Calculated properties

Calculations on SrCaSe2 [R-3m] (at 300 K) with r²SCAN+rVV10 yield a median heat-carrier MFP of 29 nm, a median heat-carrier speed of 2.1 km/s and a median relaxation time τ of the heat carriers of 13 ps.